Crystal; Space group; Method; Result
ε-HfH2; I4/mmm; PET-OMat-S (machine-learned potential); conventional cell volume (6 atoms) 52.26 Å³
InGe; Fd-3m, #227; LDA; conventional cell volume (Z = 8) 340.1 Å³
pyrochlore Nd2Zr2O7; -; BLYP; conventional cell volume (88 atoms) 1286 Å³
Mn4CoB2Si; I4/mcm, #140; PBE; conventional cell volume (Z = 4) 321.9 Å³
ordered SnSi0.5Ge1.5N4; Pm, #6; PET-MAD-S 1.6 (machine-learned potential); "conventional cell volume 184.4 Å³; number of atoms in the cell 14"
YPt2Ni; P4/mmm, #123; LDA; conventional cell volume (4 atoms) 61.64 Å³
KTaSe3; Pm-3m, #221; PBEsol; "conventional cell volume 128.7 Å³; number of atoms in the cell 5; volume per atom 25.74 Å³"
Li2NH; Pnma, #62; r2SCAN; "conventional cell volume 132.2 Å³; number of atoms in the cell 16"
Ti3Nb2VN6; Amm2, #38; r2SCAN; "conventional cell volume 234.2 Å³; number of formula units Z 2; volume per atom 9.758 Å³"
Mg2SiN4; P-4, #81; r2SCAN; "conventional cell volume 85.61 Å³; number of atoms in the cell 7"
Cd3Hg2Se5; I-4m2; LDA; "conventional cell volume 556.5 Å³; number of formula units Z 2"
ScSe2S; Cmcm; r2SCAN+rVV10; "conventional cell volume 321.0 Å³; number of atoms in the cell 16"
Sn3Ge5; R3m, #160; r2SCAN; "conventional cell volume (hexagonal axes) 658.4 Å³; number of formula units Z 3"
SrZnAl; Cmce, #64; r2SCAN; "conventional cell volume (Z = 8) 626.6 Å³; volume per atom 26.11 Å³"
Ti2NbCo8Al; Fmmm, #69; r2SCAN; "conventional cell volume 1120 Å³; number of formula units Z 8; volume per atom 11.67 Å³"
InSc3O6; Cm, #8; SevenNet-0 (machine-learned potential); conventional cell volume (Z = 2) 253.8 Å³
LaScInN3; Imm2, #44; HSE06; "conventional cell volume 179.4 Å³; number of atoms in the cell 12; volume per atom 14.95 Å³"
Mg4CuGa; C2/c; SevenNet-0 (machine-learned potential); conventional cell volume (Z = 4) 478.6 Å³
L12 HfAl3; -; MACE-MPA-0 (machine-learned potential); conventional cell volume (Z = 1) 67.56 Å³
Nb6CoRh; Pm-3; HSE06; "conventional cell volume 130.6 Å³; number of atoms in the cell 8"
TaWMoP3; R3; rev-vdW-DF2; "conventional cell volume (hexagonal axes) 268.2 Å³; number of formula units Z 3"
Cu2HgSiTeS3; Cm, #8; r2SCAN+rVV10; "conventional cell volume 335.4 Å³; number of atoms in the cell 16"
PtAuBi6; R-3, #148; r2SCAN+rVV10; "conventional cell volume (hexagonal axes, Z = 3) 674.2 Å³; volume per atom 28.09 Å³"
Y2ScGa2; C2/m, #12; r2SCAN; "conventional cell volume 483.4 Å³; number of atoms in the cell 20"
ordered Hg0.25Zn0.75S0.5Se0.5; P3m1, #156; WC; "conventional cell volume 178.4 Å³; number of atoms in the cell 8"
ZrTe2; R-3m, #166; r2SCAN+D3(BJ)+SOC; "conventional cell volume (hexagonal axes) 286.6 Å³; number of formula units Z 3"
K2VBr6; C2/m, #12; r2SCAN+U+rVV10; conventional cell volume (18 atoms) 530.3 Å³
wurtzite SiGe; P63mc, #186; SevenNet-0 (machine-learned potential); "conventional cell volume 88.27 Å³; number of formula units Z 2"
CsCaTaS4; P21/m, #11; r2SCAN+rVV10; "conventional cell volume 414.7 Å³; number of formula units Z 2"
MgTiAuPd; F-43m; TM; conventional cell volume (Z = 4) 258.9 Å³
Ga4AlN3P2; R3m, #160; PBEsol; conventional cell volume (hexagonal axes, 30 atoms) 430.5 Å³
LaCu4Au8; I4/mmm, #139; r2SCAN; conventional cell volume (26 atoms) 442.5 Å³